Formula	Method	Remark	Result
MgAl2Se4(0001) [R-3m]/CaZnF4(112) [I4_1/a]	r²SCAN+rVV10	-	W_sep 0.323 J/m2; shortest nearest-neighbour distance across the interface 3.02 Å; dipole-induced potential shift at the interface -0.0302 eV
BaSe(100) [Fm-3m]/HfS2(0001) [P-3m1]	r²SCAN+rVV10	-	W_sep 0.377 J/m2; shortest nearest-neighbour distance across the interface 3.46 Å; dipole-induced potential shift at the interface -0.681 eV
V2AlC(10-10) [P6_3/mmc]/SrSe(100) [Fm-3m]	r²SCAN+rVV10	this method failed a lab check: work of separation	W_sep 0.70 J/m2
SiTe2(10-10) [P-3m1]/Nb5Ge3(211) [I4/mcm]	r²SCAN+rVV10	-	W_sep 2.62 J/m2; shortest nearest-neighbour distance across the interface 2.61 Å; work function difference (SiTe2 minus Nb5Ge3) 0.33 eV
MoP(10-11) [P-6m2]/YGa2(10-11) [P6/mmm]	r²SCAN+rVV10	-	W_sep 2.68 J/m2; shortest nearest-neighbour distance across the interface 2.54 Å; work function difference (MoP minus YGa2) 0.51 eV
Fd-3m Bi2Ir2O7(111) on Im-3m Fe(111)	r²SCAN+rVV10	-	W_sep 2.80 J/m2; shortest nearest-neighbour distance across the interface 2.08 Å; work function difference (Bi2Ir2O7 minus Fe) 0.248 eV
Ir(100) [Fm-3m]/Mo(100) [Im-3m], lattice match 3	r²SCAN+rVV10	-	W_sep 5.84 J/m2; shortest nearest-neighbour distance across the interface 2.44 Å; work function difference (Ir minus Mo) 1.65 eV
PaAs(100) [Fm-3m]/SrBi2Ta2O9(100) [Cmc2_1]	r²SCAN+rVV10	this method failed a lab check: work of separation	W_sep 2.64 J/m2